[r²SCAN+U] Ba3Fe2TiO9 (P63mc): isochoric heat capacity C_V at T = 50 K = 51 J/(mol K), isochoric heat capacity C_V at T = 100 K = 136 J/(mol K), isochoric heat capacity C_V at T = 200 K = 252 J/(mol K), isochoric heat capacity C_V at T = 298 K = 306 J/(mol K), isochoric heat capacity C_V at T = 600 K = 354 J/(mol K), isochoric heat capacity C_V at T = 1000 K = 366 J/(mol K)
[r2SCAN] PdAg2F (P-6m2): E_above_hull = 23 meV atom⁻¹, cohesive energy (E_coh) = 3.29 eV atom⁻¹, N(E_F) = 0.29 per eV per atom, bare linear specific-heat coefficient γ_b = 2.76 mJ/(mol K²), ρ = 9.65 g/cm^3
[r²SCAN+rVV10] Tl3Cu2PdBr8 (P-3m1): E_above_hull = 57 meV atom⁻¹, cohesive energy (E_coh) = 2.85 eV atom⁻¹, N(E_F) = 0.29 per eV per atom, bare linear specific-heat coefficient γ_b = 9.5 mJ/(mol K²), ρ = 6.04 g/cm^3, E_form (SOC) = -0.550 eV atom⁻¹
[r²SCAN+U] K5U2Cl12 (C2/m, #12): E_above_hull = 45 meV atom⁻¹, N(E_F) = 0.58 per eV per atom, bare linear specific-heat coefficient γ_b = 26.2 mJ/(mol K²), ρ = 3.34 g/cm^3, Fermi-level density of states g(E_F) in the presence of SOC = 0.58 per eV per atom
[r²SCAN+U] Sr2LaMoO6 (P21/c, #14): vibrational contribution to the entropy at 50 K = 23 J/(mol K), vibrational contribution to the entropy at 100 K = 74 J/(mol K), vibrational contribution to the entropy at 200 K = 173 J/(mol K), vibrational contribution to the entropy at 298 K = 250 J/(mol K), vibrational contribution to the entropy at 600 K = 408 J/(mol K), vibrational contribution to the entropy at 1000 K = 531 J/(mol K)
[r2SCAN] Hf2NbCo2 (Immm, #71): E_above_hull = 165 meV atom⁻¹, cohesive energy (E_coh) = 5.89 eV atom⁻¹, N(E_F) = 0.82 per eV per atom, bare linear specific-heat coefficient γ_b = 9.65 mJ/(mol K²), ρ = 11.48 g/cm^3, E_form (SOC) = -0.171 eV atom⁻¹
[r²SCAN+rVV10, harmonic, at constant volume] YTaC2 (R-3m, #166): harmonic vibrational heat capacity at 298 K calculated with r2SCAN = 76.8 J/(mol K)
[r²SCAN with the coupling to phonons] TiNb3 (Immm, #71), spin-orbit: if heavy: Sommerfeld coefficient γ (r2SCAN, SOC-corrected where applicable) = 36.99 mJ/(mol K²) [measured: Ti0.25Nb0.75 (alloy, Im-3m): Sommerfeld coefficient = 10.22 mJ/(mol K²) (low-temperature specific heat)]